Simulation summary

1. monoclinic C₁₈H₁₃FO₂ [P2₁, #4]: r²SCAN+rVV10 electrons per atom (filled shells, C 2p) 2.8, band centre from the valence band top (filled shells, C 2p) -5.48 eV, electrons per atom (filled shells, H 1s) 0.7, band centre from the valence band top (filled shells, H 1s) -6.50 eV, electrons per atom (filled shells, O 2p) 4.6, band centre from the valence band top (filled shells, O 2p) -4.94 eV
2. orthorhombic Sc₂SiS [Cmcm, #63]: r2SCAN wavelength (dip in reflectance) 490 nm, reflectance (dip in reflectance) 34 %
3. monoclinic Ga₂AlTe₃ [C2/m, #12]: r²SCAN+D4 density 4.88 g/cm³, energy above competing phases 0 meV/atom
4. ScNi4Si [Cmmm], (221) surface, no spin: r2SCAN work function 4.2 eV
5. monoclinic Rb₂UOs₃O₁₂ [C2, #5]: r2SCAN sizes of spin moments (with spin-orbit coupling, Os) 0.61 μB
6. tetragonal Sc₅PtCu₂ [I4/mcm, #140]: r2SCAN field gradient Vzz (Cu) 6.84 ×10²¹ V/m², field gradient's asymmetry (Cu) 0.82, quadrupole coupling size (Cu) 36.4 MHz, highest NQR line (Cu) 20.1 MHz
7. inverse spinel diiron nickel tetraoxide [Imma, #74]: r²SCAN+U highest phonon frequency 701 cm-1, mean phonon frequency 363 cm-1, Debye temperature of the mean phonon frequency 696 K, widest phonon gap 31 cm-1, zero point energy 67.5 meV/atom, isochoric specific heat at 298 K 0.570 J/(g K)
8. IrSn4 [Ccce]: r2SCAN mean interband ε2 from 800 to 2500 nm 37
9. monoclinic CaAuO₂ [C2/m, #12]: HSE06 electronic permittivity 5.96, refractive index 2.44, birefringence 0.580, reflectance below the gap 0.175, electronic polarisability 8.36 Å³ per formula unit
10. tetragonal LaAgGa₂Al₄ [P4/mmm, #123]: r2SCAN quadrupole coupling size (Al) 5.38 MHz, highest NQR line (Al) 1.52 MHz
11. orthorhombic NaH₂F₃ [Pnma, #62]: r2SCAN field gradient Vzz (Na) 0.27 ×10²¹ V/m², field gradient's asymmetry (Na) 0.99, quadrupole coupling size (Na) 0.670 MHz, highest NQR line (Na) 0.386 MHz
12. monoclinic InCrF₄ [C2/c, #15]: r²SCAN+U distance to the next valence band of its spin 1.95 eV
13. monoclinic Ba₂Zn₂ClF₇ [P2₁/m, #11], holes in the valence band: r²SCAN+SOC highest power factor over relaxation time (300 K) 24 ×10¹⁰ W/(m K² s), highest power factor over relaxation time (600 K) 34 ×10¹⁰ W/(m K² s), highest power factor over relaxation time (900 K) 35 ×10¹⁰ W/(m K² s)
14. trigonal HfSTe [P3m1, #156]: rVV10 formation energy -1.2 eV per atom
15. orthorhombic CuAu₁₄Sb [Amm2, #38]: r2SCAN nearest neighbours (Au–Au) 2.86 Å, nearest neighbours (Cu–Au) 2.86 Å, nearest neighbours (Au–Sb) 2.91 Å
16. triclinic AuTeBr₇ [P1̄, #2]: r²SCAN+rVV10 mean Bader basin volume (Au) 22.1 Å³, mean Bader basin volume (Te) 21.1 Å³, mean Bader basin volume (Br) 36.7 Å³
17. monoclinic Y₄Zn₂S [C2/m, #12]: r2SCAN formation energy -0.9 eV per atom
18. orthorhombic calcium ferrate(IV) [Pnma, #62]: r²SCAN+U magnetic moment 0.8 μB per atom
19. HgCdTe2 [P-4m2], Pr on Hg's site, in the growth that favours it most: r²SCAN+rVV10 with HSE06 band edges formation energy with Fermi level in mid gap 1.19 eV
20. tetragonal Y₅GeS₄ [I4/m, #87]: r2SCAN mean Bader basin volume (Y) 15.5 Å³, mean Bader basin volume (Ge) 32.6 Å³, mean Bader basin volume (S) 27.7 Å³
21. Zr3Zn3C [Fd-3m], neutral C vacancy, C-rich: r2SCAN formation energy 2.5 eV
22. CaCoSb₂, (101)-oriented film, approximately 8 Å thick, indexed in the ordered unit cell, with Bi on the outermost Sb sites: TASK density of states within about 0.2 eV of the Fermi level 0.651 states/eV per atom, spin polarisation near the Fermi level -30.70 %, largest spin moment on one atom 1.769 μB
23. triclinic RbScHBP₂O₉ [P1̄, #2]: r2SCAN bulk over shear modulus 1.69, longitudinal sound speed 5.86 km/s, transverse sound speed 3.37 km/s, mean sound speed 3.74 km/s, Debye temperature 482 K, minimum lattice thermal conductivity 1.3 W/(m K)
24. hexagonal LaPt₂Sn [P6₃/mmc, #194]: r2SCAN interband ε2 (3 eV) 10, interband ε2 (5 eV) 8.6
25. monoclinic Sr₆NiRu₂O₁₂ [C2/m, #12]: r²SCAN+U rms displacement at 298 K (Sr, a) 0.086 Å, rms displacement at 298 K (Sr, b) 0.087 Å, rms displacement at 298 K (Sr, c) 0.071 Å, rms displacement at 298 K (Ni, a) 0.059 Å, rms displacement at 298 K (Ni, b) 0.060 Å, rms displacement at 298 K (Ni, c) 0.067 Å
26. monoclinic MgRh₂ [Cm, #8]: HSE06 calculated band gap 0.0 eV
27. tetragonal NiPt₆Sn [P4/mmm, #123]: r2SCAN sizes of spin moments (with spin-orbit coupling, Ni) 1.27 μB
28. YGe2 [Cmmm]: r2SCAN colour CIELAB (L*) 75, colour CIELAB (a*) 6, colour CIELAB (b*) 3, colour CIELAB (C*) 6
29. cubic zinc telluride [F4̄3m, #216], Feᵢ defect: r²SCAN+rVV10 with HSE06 band edges zero phonon line (hole capture at charge 0) 1.70 eV, relaxation energy (hole capture at charge 0) 0.21 eV, mean phonon energy (hole capture at charge 0) 19 meV, lower bound on the Huang Rhys factor (hole capture at charge 0) 11.0, classical barrier to nonradiative capture (hole capture at charge 0) 2.64 eV, emission peak if radiative (hole capture at charge 0) 1.49 eV
30. Pb3Mn5V2O16 [P-3m1]: r²SCAN+SOC spin magnetisation 0.68 T
31. tetragonal Ti₂IrPtCu₂Al₂ [P4̄m2, #115]: PET-OMat-S (machine-learned potential) elastic constant C44 89.10 GPa, Poisson's ratio (Hill average) 0.387, longitudinal speed of sound in a polycrystal 4.801 km/s, transverse speed of sound in a polycrystal 2.058 km/s, elastic Debye temperature 284.9 K
32. Y3IrO [Cmcm]: r2SCAN interband ε2 (0.5 eV) 64, interband ε2 (0.75 eV) 26, interband ε2 (1 eV) 22, interband ε2 (1.25 eV) 20, interband ε2 (1.5 eV) 18, interband ε2 (2 eV) 11